1. Mn$_3$Co$_2$ [P4$_1$32]: r2SCAN magnetic moment 10.6 μB per formula unit
2. Sr$_3$Fe$_2$O$_5$ [Immm]: r²SCAN+rVV10 (remark: other calculations of this phase find no net moment) net moment 7.42 μB/formula unit
3. CuGaGe$_2$P$_4$ [Pc]: r²SCAN+rVV10 magnetic moment 0.00 μB/formula unit
4. PbVCrO$_4$ [Pnma]: r2SCAN (remark: another spin order may be lower) total magnetic moment per formula unit 5.00 μB
5. V$_6$GaGe [Pm$\bar{3}$]: PBEsol (remark: other calculations of this phase find no net moment) magnetic moment 1.28 μB/formula unit
6. Hg$_2$CdZnSe$_4$ [I$\bar{4}$2m]: HSE06 net moment 0.00 μB per formula unit
7. K$_3$Re$_2$NCl$_{10}$ [I4/mmm]: r²SCAN+rVV10 total spin moment 0.00 μB per formula unit
8. CrCoNi2 [P4/mmm]: r²SCAN+SOC (remark: another spin order may be lower) net magnetic moment 3.92 μB per formula unit
9. Sc5Zr2N8 [Immm]: r2SCAN (remark: the magnetic order is undecided) total spin moment 1.00 μB/formula unit
10. ScPS4 [P21/c]: r²SCAN+rVV10 total spin moment 0.00 μB per formula unit
11. NiIn [P6/mmm]: BEEF-vdW magnetic moment 0.00 μB/formula unit
12. La8NiAl3 [P63mc]: PBE total magnetic moment 0.00 μB/formula unit
13. SrFe$_2$SnO$_6$ [P4/mmm]: r²SCAN+rVV10 (remark: another spin order may be lower) total spin moment 7.71 μB per formula unit
14. CoNiB [Fmmm]: r2SCAN (remark: other calculations of this phase find no net moment) net magnetic moment 1.30 μB/formula unit
15. Ba$_4$Ta$_2$O$_9$ [P$\bar{6}$2m]: r²SCANh total magnetic moment 0.00 μB/formula unit
16. Fe3CoAl4 [P4/mmm]: r2SCAN total spin moment 0.00 μB/formula unit
17. LiCu5P2 [Immm]: r2SCAN total spin moment 0.00 μB/formula unit
18. NaZnAs [P4/nmm]: r²SCANh net moment 0.00 μB per formula unit
19. RbLaI$_4$ [C2/c]: r²SCAN+rVV10 total spin moment per formula unit 0.00 μB
20. ZnSc2S4 [Fd-3m]: HSE06 total magnetic moment 0.00 μB/formula unit
21. MnAs [P6/mmm]: r2SCAN total magnetic moment per formula unit 1.0 μB
22. Ti3Mo [Fm-3m]: r2SCAN (remark: doubtful) magnetic moment 2.60 μB/formula unit
23. TiVO4 [C2221]: HSE06 magnetic moment 1.00 μB/formula unit
24. CaGe(PO$_4$)$_2$ [C2/c]: r2SCAN total spin moment per formula unit 0.00 μB